Computed values

At the r2SCAN level, AuSn with Pb on 5 of 10 Sn sites shows a volume change vs. the unreacted elements of 3.21 %, a formation energy relative to the pure elements of -0.150 eV/atom and an E<sub>hull</sub> (compound itself excluded from the hull) of -0.018 eV/atom.

At the r2SCAN level, Ni<sub>13</sub>In<sub>9</sub> alloyed with Ag at 6 of 13 Ni positions shows a volume change vs. the unreacted elements of -10.6 %, a formation energy relative to the pure elements of -0.0668 eV/atom and an E<sub>hull</sub> (compound itself excluded from the hull) of 0.095 eV/atom.

According to r2SCAN, Cu<sub>6</sub>Sn<sub>5</sub> alloyed with In at 2 of 10 Sn positions has a volume change vs. the unreacted elements of -6.12 %, a formation energy relative to the pure elements of -0.0522 eV/atom and an E<sub>hull</sub> (compound itself excluded from the hull) of -0.0047 eV/atom.

At the r2SCAN level, Cu<sub>7</sub>In<sub>3</sub> alloyed with Pb at 2 of 12 In positions shows a volume change vs. the unreacted elements of -8.98 %, a formation energy relative to the pure elements of 0.00223 eV/atom and an E<sub>hull</sub> (compound itself excluded from the hull) of 0.034 eV/atom.

At the r2SCAN level, CuAl2 shows a volume change vs. the unreacted elements of -0.16 %, a formation energy relative to the pure elements of -46.23 kJ/mol and an E<sub>hull</sub> (compound itself excluded from the hull) of 0.33 kJ/mol.

According to r2SCAN, Ag<sub>3</sub>Sn alloyed with Pt at 9 of 18 Ag positions (remark: it fails the test of stability) has a volume change vs. the unreacted elements of -9.19 %, a formation energy relative to the pure elements of -0.222 eV/atom and an E<sub>hull</sub> (compound itself excluded from the hull) of 0.13 eV/atom.

According to r2SCAN, AuIn<sub>2</sub> alloyed with Cu at 1 of 7 Au positions has a volume change vs. the unreacted elements of 0.59 %, a formation energy relative to the pure elements of -0.2769 eV/atom and an E<sub>hull</sub> (compound itself excluded from the hull) of -0.0068 eV/atom.

According to r2SCAN, Cu5Zn8 with In on 5 of 16 Zn sites (remark: it fails the test of stability) has a volume change vs. the unreacted elements of -5.87 %, a formation energy relative to the pure elements of -0.0209 eV/atom and an E<sub>hull</sub> (compound itself excluded from the hull) of 0.072 eV/atom.

According to r2SCAN, NiAl<sub>3</sub> alloyed with Sn at 10 of 24 Al positions (remark: it fails the test of stability) has a volume change vs. the unreacted elements of -7.19 %, a formation energy relative to the pure elements of -0.184 eV/atom and an E<sub>hull</sub> (compound itself excluded from the hull) of 0.22 eV/atom.

According to r2SCAN, Cu<sub>5</sub>Zn<sub>8</sub>:Ni,In (5 Ni_Cu per 10 Cu sites, 5 In_Zn per 16 Zn sites) has a volume change vs. the unreacted elements of -8.84 %, a formation energy relative to the pure elements of -0.137 eV/atom and an E<sub>hull</sub> (compound itself excluded from the hull) of 0.035 eV/atom.

According to r2SCAN, CuSn alloyed with Zn at 2 of 10 Sn positions (remark: it fails the test of stability) has a volume change vs. the unreacted elements of -2.12 %, a formation energy relative to the pure elements of -0.00799 eV/atom and an E<sub>hull</sub> (compound itself excluded from the hull) of 0.055 eV/atom.

According to r2SCAN, Au3Zn with Fe on 7 of 24 Au sites and Ga on 2 of 8 Zn sites (remark: it fails the test of stability) has a volume change vs. the unreacted elements of -1.95 %, a formation energy relative to the pure elements of -0.0749 eV/atom and an E<sub>hull</sub> (compound itself excluded from the hull) of 0.067 eV/atom.